Computed values

| Formula | Space group | System | Method | Remark | Result |
|---|---|---|---|---|---|
| Ag$_{2}$BiScS$_{4}$ | No. 10 | mobile holes (h⁺) | r2SCAN with spin–orbit coupling | The undoped crystal's own electrons and holes change the coefficient by 10 μV/K or more up to 10¹⁸ per cm³ at 900 K, and the second set's often at heavier doping and lower temperature too. Those values hang on the gap, and on giving electrons and holes the same relaxation time. r2SCAN usually makes a gap too narrow. HSE06 gives these bands a gap of 1.15 eV | thermopower at 300 K for a doping level of 1e+18 cm⁻³ 370 μV K⁻¹; thermopower at 300 K for a doping level of 1e+19 cm⁻³ 190 μV K⁻¹; thermopower at 300 K for a doping level of 1e+20 cm⁻³ 112 μV K⁻¹; thermopower at 300 K for a doping level of 1e+21 cm⁻³ 52 μV K⁻¹ |
| wurtzite GaAs | P63mc | electrons | r2SCAN with spin–orbit coupling | - | thermopower at 300 K for a doping level of 1e+18 cm⁻³ -172 μV K⁻¹; thermopower at 300 K for a doping level of 1e+19 cm⁻³ -106 μV K⁻¹; thermopower at 300 K for a doping level of 1e+20 cm⁻³ -63 μV K⁻¹ |